According to PBE+D3, InAl2P2As in I-4m2 has a volume per atom of 23 Å³/atom.
According to r2SCAN+rVV10, AlYTe in #129 has a saturation magnetisation μ_0M_s of 0.00 T and an abs(P(EF)) of 0.0 %.
According to PET-MAD corrected by r2SCAN, by classical dynamics, NaBiF4 in I41/amd (element: F, temperature: 800, vacancies: 0) has a log₁₀ D*_F (800 K, perfect crystal, MD with DFT-corrected potential, value or upper limit) of -5.48 cm²/s and a log F-ion conductivity (or upper bound) of the defect-free crystal at 800 K of -0.35 log₁₀ of S/cm.
According to DFT (r2SCAN), Ce2PtIn8 in P4/mmm has a maximum local moment m_max of 0.97 μB, a saturation magnetisation μ_0M_s of 0.00 T, an abs(P(EF)) of 0.0 % and an E(lowest non-FM order) − E(FM) of -7 meV per magnetic atom.
According to DFT (r2SCAN), Ba2YbReO6 in Fm-3m has an energy released on CO2 uptake of 1.67 eV per molecule and a CO2 mass uptake (step 1) of 10.7 %.
According to DFT (r2SCAN), TlNaSe2 in #166 has a total magnetic moment per atom of 0.0 μB per atom.
At the WC level, cubic BAs in F-43m (-2.25% uniaxial strain along [110]) shows a computed VBM–CBM gap of 0.8 eV. As measured, unstrained BAs (zincblende, F-43m) has a band gap of 1.82 eV.
According to PBEsol with the coupling to phonons, AlGaLa in #187 has a γ of 5.72 mJ/(mol K²).
At the DFT (r2SCAN) level, CdRuLuH6 in #216 shows a density of 8.09 g/cc, a decomposition energy (negative if stable) of 19 meV/atom, an atomisation energy per atom of 3.14 eV/atom and an electronic density of states at the Fermi level N(EF) of 0.43 per eV per atom.
At the DFT (PBEsol) level, AgNi2Sn in Fm-3m shows a lowest optical phonon frequency at Γ (imaginary shown as negative) of 150.9 cm⁻¹.
At the r2SCAN+rVV10 level, PtPdLi2 in #139 shows a total magnetic moment per atom of 0.0 μB per atom.
According to r2SCAN+U, TiFe3KO7 in #149 has a density of 3.81 g/cc and a decomposition energy (negative if stable) of 9 meV/atom.